Hf2BN in Cmcm, no. 63 / r²SCAN / conventional cell volume (Z = 4) 196.3 Å³